Computed values

Compound; Space group; Theory; Remark; Result
V5SiC2; I4/mcm, #140; LDA; -; volume of the conventional unit cell (32 atoms) 326.1 Å³
M'-TaYO4; -; MACE-MPA-0+D3(BJ) (machine-learned potential); -; "volume of the conventional unit cell 149.3 Å³; number of formula units Z 2"
Sc4CoAu2Ga; R-3m; HSE06; -; volume of the conventional unit cell (hexagonal axes, Z = 3) 439.8 Å³
PaCrGe2O8; I-4m2, #119; r2SCAN+U; -; "unit cell volume (Z = 2) 291.1 Å³; volume per atom 12.13 Å³"
InAg2Mg5; I4/mcm, #140; r²SCAN; -; cell volume (Z = 4) 672.3 Å³
NiFeMn2Ge2; Amm2, #38; r²SCAN; doubtful; unit-cell volume (12 atoms) 155.2 Å³
NiAu5Sb; P4/mmm, #123; vdW-DF3-opt1; -; "cell volume (7 atoms) 129.1 Å³; volume per atom 18.45 Å³"
β-Lu2Si2O7; -; PET-MAD-S 1.6 (machine-learned potential); -; "unit cell volume 275.0 Å³; number of formula units Z 2"
NiIr2Ru3; P3m1, #156; GGA-PBEsol; -; "unit-cell volume 79.11 Å³; number of atoms in the cell 6"
HfSi6; Cmmm, #65; r²SCAN; -; "volume of the unit cell 259.4 Å³; number of atoms in the cell 14; volume per atom 18.53 Å³"
V3W2; Fmmm, #69; r2SCAN+SOC; -; "cell volume 287.4 Å³; number of atoms in the cell 20"
MgRhCuIn; Pmmm; HISS; -; "volume of the conventional unit cell (4 atoms) 62.60 Å³; volume per atom 15.65 Å³"